First-principles data

DFT-PBEsol gives La2O2Se (No. 139) a lowest zone-centre optic mode frequency (negative when imaginary) of 76.26 cm-1, a Tr(κL)/3 at 300 K of 9.108 W/m·K, a κph(300 K) perpendicular to the c axis of 11.31 W/m·K, a c-axis component of the lattice thermal conductivity tensor at 300 K of 4.702 W/m·K and an isotopically pure lattice thermal conductivity κ_pure at 300 K, averaged over x, y and z of 9.284 W/m·K. DFT-r2SCAN gives Hg3Eu (No. 194) a bandwidth of hyperbolic dispersion of 0.00 eV and a ⟨ε2^inter⟩ (800–2500 nm) of 44. DFT-r2SCAN gives Zr3HfSc4 (No. 31) a modulus of rigidity (G) of 38.6 GPa, an elastic modulus (E) of 98.9 GPa, a Poisson's ratio ν of 0.28, a calculated density of 5.50 g cm⁻³, a bulk modulus (K) of 74.8 GPa and a universal anisotropy factor AU of 0.05. DFT-r2SCAN predicts that Ni4NbTi5 (No. 123) has a number of electrons in occupied 3d states per Ti atom of 2.9, an EF-referenced center of mass of the occupied Ti 3d partial DOS of -2.07 eV, a number of electrons in occupied 4d states per Nb atom of 4.5, an EF-referenced center of mass of the occupied Nb 4d partial DOS of -1.90 eV, a number of electrons in occupied 3d states per Ni atom of 8.8 and an EF-referenced center of mass of the occupied Ni 3d partial DOS of -2.47 eV. DFT-r2SCAN gives Sc2Ba2O5 (No. 15) a Fröhlich coupling constant α for electrons of 2.99, a polaron binding energy for electrons of 156 meV, an effective mass of the electron polaron of 1.3 m_0, a Fröhlich electron-phonon coupling parameter for holes of 6.65 and an effective LO phonon energy ħω_LO of 50 meV. DFT-r2SCAN predicts that Ga5Ir6Mn (No. 71) has a bulk modulus K of 243 GPa. HISS predicts that LuNa3BrCl5 (No. 1) has a bulk modulus K of 21 GPa. r2SCAN+rVV10 predicts that InYTeS (No. 160) has an Y-site Vzz of 3.61 ×10²¹ V/m², a quadrupole asymmetry parameter for yttrium of 0.00, an In-site Vzz of -4.21 ×10²¹ V/m², a quadrupole asymmetry parameter for indium of 0.00, an unsigned quadrupole coupling constant (QCC) of In of 78.6 MHz and a highest In NQR frequency of 13.1 MHz. PET-OMat-S (machine-learned potential) gives DyCu3B2 (P6/mmm) an elastic constant C44 of 69.81 GPa, a Voigt-Reuss-Hill Poisson ratio ν_VRH of 0.294, a longitudinal sound speed in the polycrystalline material of 5.174 km/s, a transverse elastic wave velocity in the polycrystal of 2.795 km/s and a θD^el of 406.2 K. DFT-r2SCAN gives InGeSbO6 (No. 102) a position of the strongest Raman peak of 628 cm-1, an area percentage of the strongest Raman peak of 27, a scattering efficiency of the strongest Raman-active phonon of 62 ×10⁻⁹ per cm per sr, a total Raman scattering efficiency of 230 ×10⁻⁹ per cm per sr and an orientationally averaged clamped-ion permittivity of 4.19. r2SCAN+rVV10 gives CdTlPS4 (No. 11) a V/N of 23 A^3/atom. DFT-r2SCAN predicts that PtPdAgF6 (No. 102) has a distance between the nearest platinum and fluorine atoms of 1.97 Å, a distance between the nearest palladium and fluorine atoms of 2.23 Å and a distance between the nearest silver and fluorine atoms of 2.32 Å. DFT-r2SCAN gives Al4Sr3 (No. 71) a bandwidth of hyperbolic dispersion of 0.00 eV and a ⟨ε2^inter⟩ (800–2500 nm) of 23. DFT-HSE06 predicts that Ag2HgSiSTe3 (Cm) has a me* of 0.15 m_0. DFT-r2SCAN predicts that Ir4KO8 (No. 87) has an imaginary part of the interband dielectric function at 0.5 eV of 1.3, an imaginary part of the interband dielectric function at 0.75 eV of 5.5, an imaginary part of the interband dielectric function at 1 eV of 6.5, an imaginary part of the interband dielectric function at 1.25 eV of 7.5, an imaginary part of the interband dielectric function at 1.5 eV of 10 and an imaginary part of the interband dielectric function at 2 eV of 3.9. DFT-HSE06 predicts that CuYRaSe3 (No. 63) has a calculated energy gap of 1.8 eV.